{"formula": "BaBS3", "sg": "P1, No. 1", "xc": "r2SCAN+rVV10", "magnetic moment [μB per formula unit]": 0.00}
{"formula": "SrPtP", "sg": "P63/mmc, No. 194", "xc": "r²SCAN", "magnetic moment [μB per formula unit]": 0.00}
{"formula": "TiNbO4", "sg": "Cmmm, No. 65", "xc": "PBE", "magnetic moment [μB per formula unit]": 0.44}
{"formula": "PbCrF6", "sg": "R-3m, No. 166", "xc": "LDA", "remark": "another spin order may be lower", "magnetic moment [μB per formula unit]": 2.0}
{"formula": "CrCu2ZnN", "sg": "P4/mmm", "xc": "r²SCAN", "remark": "another spin order may be lower", "magnetic moment [μB per formula unit]": 2.99}
{"formula": "MgMnSeTe", "sg": "Pmm2, No. 25", "xc": "r²SCAN", "remark": "not the ground state", "magnetic moment [μB per formula unit]": 5.0}
{"formula": "MnIn2F6", "sg": "P-1", "xc": "HSE06+D3", "remark": "the magnetic order is undecided", "magnetic moment [μB per formula unit]": 0.00}
{"formula": "W8CuSi15", "sg": "P4mm, No. 99", "xc": "r²SCAN", "magnetic moment [μB per formula unit]": 0.00}
{"formula": "KPb2UBr8", "sg": "P2/m, No. 10", "xc": "r2SCAN+U", "magnetic moment [μB per formula unit]": 3.0}
{"formula": "PbBe4Hf4Te4", "sg": "C2/m", "xc": "r2SCAN+rVV10", "magnetic moment [μB per formula unit]": 0.00}
{"formula": "Ni2Ga", "sg": "P63/mmc", "xc": "r²SCAN", "magnetic moment [μB per formula unit]": 0.00}
{"formula": "ZnSiSbAs", "sg": "Cc, No. 9", "xc": "r²SCAN", "magnetic moment [μB per formula unit]": 0.00}
{"formula": "Zn2SeS", "sg": "P-4m2, No. 115", "xc": "r2SCAN+rVV10", "magnetic moment [μB per formula unit]": 0.00}
{"formula": "Cd3Se2S", "sg": "Cc", "xc": "r2SCAN+rVV10", "magnetic moment [μB per formula unit]": 0.00}
{"formula": "CaBi2Te4", "sg": "R-3m", "xc": "HSE06+D3", "magnetic moment [μB per formula unit]": 0.00}
{"formula": "tetragonal FeTe", "sg": "P4/nmm", "xc": "rev-vdW-DF2", "magnetic moment [μB per formula unit]": 2.03}
{"formula": "MnZn", "sg": "Fd-3m, No. 227", "xc": "r²SCAN", "magnetic moment [μB per formula unit]": 0.00}
{"formula": "Mo2VSe6", "sg": "Cm, No. 8", "xc": "rVV10", "remark": "another spin order may be lower", "magnetic moment [μB per formula unit]": 0.56}
{"formula": "CsGaTeS", "sg": "Cc", "xc": "r²SCAN", "magnetic moment [μB per formula unit]": 0.00}
{"formula": "BaMgGe", "sg": "P4/nmm, No. 129", "xc": "r²SCAN", "magnetic moment [μB per formula unit]": 0.00}
{"formula": "VTaO4", "sg": "Cmmm", "xc": "MS2", "remark": "other calculations of this phase find no net moment", "magnetic moment [μB per formula unit]": 1.99}
{"formula": "MgVO2", "sg": "Fd-3m, No. 227", "xc": "r²SCAN", "magnetic moment [μB per formula unit]": 0.00}
{"formula": "Cr4Si3", "sg": "C2/m, No. 12", "xc": "r²SCAN", "remark": "the magnetic order is undecided", "magnetic moment [μB per formula unit]": 0.3}
{"formula": "triclinic CuWO4", "sg": "P-1", "xc": "r2SCAN+U+rVV10", "magnetic moment [μB per formula unit]": 0.00}